Calculated properties

| compound | space group | case | functional | remark | result |
|---|---|---|---|---|---|
| monoclinic KCO$_{2}$N$_{3}$ | P2$_{1}$/c | - | r2SCAN meta-GGA | - | energy above hull 666 meV/atom; cohesive energy 4.39 eV/atom; density 2.01 g/cm³ |
| tetragonal BPSe$_{4}$ | I$\bar{4}$ | - | HSE06 + SOC | - | undoped conductivity over relaxation time (a, 900 K) 1.8e-05 ×10¹⁸ per Ω m s; undoped conductivity over relaxation time (c, 900 K) 2.9e-05 ×10¹⁸ per Ω m s |
| ZrSe$_{2}$/Mo$_{x}$W$_{1-x}$Te$_{2}$ (x = 0.25) van der Waals heterostructure | - | - | r2SCAN+rVV10 | unreliable, as it has next to no gap | binding energy 15.82 meV/Å²; spacing 3.609 Å; interface dipole 0.221 eV |
| orthorhombic ScGe$_{2}$ | Cmcm | T/K = 300 | r2SCAN meta-GGA | - | frequency below which heat is carried (50%) 68 cm-1; frequency below which heat is carried (90%) 142 cm-1 |